DFT results

[GAM] Cs2SiH6 (Fm-3m): unit-cell volume = 658.1 Å³, number of formula units Z = 4
[HSE06] TiTa₂V₃N₆ (P3m1, No. 156): unit-cell volume = 112.2 Å³, number of formula units Z = 1, volume per atom = 9.348 Å³
[r2SCAN] Ga₃BP₄ (Amm2, No. 38): unit-cell volume = 287.7 Å³, number of formula units Z = 2
[MS2] Cs₂PtH₂ (I4/mmm, No. 139): unit-cell volume = 261.8 Å³, number of atoms in the cell = 10, volume per atom = 26.18 Å³
[r2SCAN] K₂MgH₄ (I4/mmm, No. 139): unit-cell volume = 218.5 Å³, number of atoms in the cell = 14, volume per atom = 15.61 Å³
[PET-OMat-S (machine-learned potential)] CdHgZn₂Te₄ (Cm, No. 8): unit-cell volume (16 atoms) = 527.4 Å³
[PBEsol] Cu₂CdVS₂Se₂ (Fmm2, No. 42): unit-cell volume = 655.4 Å³, number of formula units Z = 4
[r2SCANh] Ba₂SnPoO₆ (R-3, No. 148): unit-cell volume (hexagonal axes, 30 atoms) = 462.0 Å³, volume per atom = 15.40 Å³
[r2SCAN] Tl₂Sr₂CuO₆ (I4/mmm, No. 139): unit-cell volume = 319.7 Å³, number of atoms in the cell = 22
[LDA] cubic antiperovskite Ba₃SnO: unit-cell volume (5 atoms) = 152.5 Å³
[PBEsol] beta-cristobalite silicon(IV) oxide (I-42d, No. 122): unit-cell volume (12 atoms) = 182.0 Å³
[HISS] Pd2In (C2/m): unit-cell volume = 197.2 Å³, number of formula units Z = 4
[r2SCAN] BaAl2As2 (P63/mmc): unit-cell volume (10 atoms) = 265.3 Å³
[PET-OMat-S (machine-learned potential)] AgNiI4 (C2) (remark: doubtful): unit-cell volume = 475.8 Å³, number of formula units Z = 2
[r2SCAN+rVV10] NaAsTe₂ (Cc, No. 9): unit-cell volume = 498.9 Å³, number of atoms in the cell = 16, volume per atom = 31.18 Å³
[PBEsol] LiCdP (R-3m, No. 166): unit-cell volume (hexagonal axes, Z = 6) = 335.3 Å³
[PBEsol] Ta₄N₅ (I4/m, No. 87): unit-cell volume (Z = 2) = 198.2 Å³, volume per atom = 11.01 Å³
[PBEsol] Cd₄SSeTe₂ (P3m1, No. 156): unit-cell volume (8 atoms) = 241.0 Å³, volume per atom = 30.12 Å³
[r2SCAN+rVV10] BaCuScTe₃ (Cmcm, No. 63): unit-cell volume (24 atoms) = 696.0 Å³
[r2SCAN+U] KNaNpBr₆ (P-31c, No. 163): unit-cell volume = 670.0 Å³, number of atoms in the cell = 18
[SevenNet-l3i5 (machine-learned potential)] IrAg₂NiAl₄ (Pmm2, No. 25): unit-cell volume = 124.0 Å³, number of formula units Z = 1
[GFN1-xTB (tight binding)] NbSi₆C₅Ge₂ (R3m, No. 160): unit-cell volume (hexagonal axes, 42 atoms) = 626.5 Å³
[r2SCANh] PdSb₃₂O₄₇ (P1, No. 1): unit-cell volume = 1385 Å³, number of formula units Z = 1
[r2SCAN+D3(BJ)+SOC] BiSeBr (bismuth selenide bromide) (P6₃mc, No. 186): unit-cell volume (Z = 2) = 189.9 Å³
[PBE] Be₄SiGe₃As₄P₄ (Cm, No. 8): unit-cell volume (32 atoms) = 603.1 Å³
[r2SCAN+rVV10] BeMoO₄ (beryllium molybdate) (I-4, No. 82): unit-cell volume (12 atoms) = 202.9 Å³
[PET-OMat-S (machine-learned potential)] InGa5Al2As8 (Pm): unit-cell volume (16 atoms) = 391.0 Å³, volume per atom = 24.44 Å³
[r2SCAN] Ag₂MgGaF₇ weberite: unit-cell volume (Z = 4) = 567.2 Å³
[PBE+D3(BJ)] BiSe3 (R3m): unit-cell volume (hexagonal axes, 12 atoms) = 303.1 Å³, volume per atom = 25.26 Å³
[PBEsol] In₂AlGaP₂As₂ (P2, No. 3): unit-cell volume (8 atoms) = 191.9 Å³, volume per atom = 23.99 Å³
[HSE06+D3] C10H8As3O6Nb (C2): unit-cell volume (56 atoms) = 792.6 Å³
[r2SCAN+rVV10] Ca₄AsCl₅ (C2/m, No. 12): unit-cell volume = 547.0 Å³, number of formula units Z = 2